GaIrHfMg [No. 216]; PBEsol; highest zone-centre vibration of the computed cell 320.7 cm⁻¹
Pt3KCsSe4 [No. 42]; rev-vdW-DF2 (remark: doubtful: it relaxed to a cell whose proportions differ from the given one's by over 8%); highest zone-centre vibration of the computed cell 228.2 cm⁻¹; energy of mixing from K2Pt3Se4 and Cs2Pt3Se4 in the Fmmm structure 8.159 meV/atom
ordered Cs1.5Rb0.5SbF5 [No. 38]; PBEsol; highest zone-centre vibration of the computed cell 515.5 cm⁻¹; energy of mixing from Rb2SbF5 and Cs2SbF5 in the Cmcm structure 0.787 meV/atom
ordered NaBr0.25Cl0.75 [No. 221]; PBEsol; highest zone-centre vibration of the computed cell 196.5 cm⁻¹; energy of mixing from NaBr and NaCl in the Fm-3m structure 9.266 meV/atom
Pb5Si3 [No. 38]; MACE-MPA-0 (machine-learned potential); highest zone-centre vibration of the computed cell 385.8 cm⁻¹
ordered Al0.5In0.5OCl [No. 25]; PBEsol+D3(BJ); highest zone-centre vibration of the computed cell 719.9 cm⁻¹
HfCoZnIn [Imm2]; PET-OMat-S (machine-learned potential); highest zone-centre vibration of the computed cell 199.1 cm⁻¹
ordered Ti0.5Zr0.5S2 [No. 8]; r2SCAN+D3(BJ); highest zone-centre vibration of the computed cell 372.5 cm⁻¹
In3Zn3AsP2Te3 [No. 8]; HSE06; highest zone-centre vibration of the computed cell 329.2 cm⁻¹; energy of mixing from ZnInAsTe and ZnInPTe in the R3m structure 0.073 meV/atom
cubic barium metatitanate [No. 221]; r2SCAN; highest zone-centre vibration of the computed cell 748.9 cm⁻¹
PtSeS [No. 10]; rVV10; highest zone-centre vibration of the computed cell 314.4 cm⁻¹; energy of mixing from PtS2 and PtSe2 in the R-3m structure 3.981 meV/atom
NbMg2N3 [No. 12]; PBEsol; highest zone-centre vibration of the computed cell 689.7 cm⁻¹